Computed values

[GGA-PBE] Cd5Se2Te3 in Cm: unit cell volume = 670.8 Å³, number of formula units Z = 2
[r2SCAN meta-GGA] V7Ga3H2 in Cmmm: unit cell volume (24 atoms) = 277.2 Å³
[r2SCAN meta-GGA] Ag7Pt3 in Pmm2: unit cell volume (10 atoms) = 165.1 Å³, volume per atom = 16.51 Å³
[PET-OMat-S (machine-learned potential)] Be2Ge2P3Sb in C2: unit cell volume (16 atoms) = 313.2 Å³
[PBE+D3(BJ)] beta-germanium nitride in P63/m: unit cell volume (Z = 2) = 179.4 Å³
[r2SCAN+rVV10] Cu2NiGeP4 in P21: unit cell volume = 1248 Å³, number of formula units Z = 10
[r2SCAN meta-GGA] copper manganite in I41/amd: unit cell volume (28 atoms) = 287.0 Å³, volume per atom = 10.25 Å³
[r2SCAN meta-GGA] Fe3Mn2Ge in I41/amd: unit cell volume = 303.8 Å³, number of atoms in the cell = 24
[HSEsol] Al4SnNi7 in P-3m1: unit cell volume (12 atoms) = 142.7 Å³
[r2SCAN meta-GGA] Nb4Ti2Si3C3 in C2/c: unit cell volume (48 atoms) = 647.5 Å³
[Stillinger-Weber (force field)] Cd2STe in R3m: unit cell volume (hexagonal axes) = 349.5 Å³, number of formula units Z = 3
[r2SCAN+D4] SbF3 in I-43m: unit cell volume = 651.2 Å³, number of formula units Z = 8
[GGA-PBEsol] GaFeY in P4/nmm: unit cell volume = 109.9 Å³, number of formula units Z = 2
[GGA-PBEsol] Ni3HgCs4F12 in R-3m: unit cell volume (hexagonal axes) = 1005 Å³, number of atoms in the cell = 60, volume per atom = 16.75 Å³
[GGA-PBE] K2Sn2O3 in I213: unit cell volume = 617.4 Å³, number of atoms in the cell = 28
[GGA-PBEsol] Al5In2P3As4 in R3m: unit cell volume (hexagonal axes, Z = 3) = 975.7 Å³
[r2SCAN meta-GGA] Au5AgFr2S4 in P-1: unit cell volume (12 atoms) = 371.9 Å³
[GGA-PBEsol] PtPdCl4 in Pc: unit cell volume (12 atoms) = 289.8 Å³
[HSE06+D3(BJ)] GeInSbSe in P3m1: unit cell volume (Z = 1) = 111.2 Å³
[DFT-LDA] GaInS2 in R3m: unit cell volume (hexagonal axes) = 231.1 Å³, number of formula units Z = 3
[HSE06 hybrid DFT] V10Ru in C2/m: unit cell volume = 285.8 Å³, number of atoms in the cell = 22, volume per atom = 12.99 Å³
[r2SCAN meta-GGA] V2TiN in I4/mmm: unit cell volume (8 atoms) = 94.08 Å³
[r2SCAN meta-GGA] AcLa4N5 in Immm: unit cell volume = 383.2 Å³, number of atoms in the cell = 20
[HSE06 hybrid DFT] chalcopyrite copper aluminum diselenide: unit cell volume = 350.9 Å³, number of atoms in the cell = 16
[HSE06 hybrid DFT] NiZnO2 in R-3m: unit cell volume (hexagonal axes) = 113.3 Å³, number of formula units Z = 3, volume per atom = 9.440 Å³
[r2SCAN+rVV10] Cr7Ge in Pm-3: unit cell volume = 92.56 Å³, number of formula units Z = 1
[optB86b-vdW] ytterbium titanate in Fd-3m: unit cell volume (Z = 8) = 1016 Å³
[r2SCAN meta-GGA] Sc2SbTe in R-3m: unit cell volume (hexagonal axes, Z = 3) = 306.8 Å³
[GGA-PBEsol] Ir2Sr3O7 in C2/m: unit cell volume = 315.9 Å³, number of formula units Z = 2
[r2SCAN meta-GGA] PbAl2SiO6 in C2/c: unit cell volume (Z = 4) = 547.2 Å³
[r2SCAN+rVV10] ThAg2K2Te4 in C2/m: unit cell volume (18 atoms) = 580.9 Å³
[r2SCAN meta-GGA] Pt3Si4 in C2/m: unit cell volume = 223.7 Å³, number of formula units Z = 2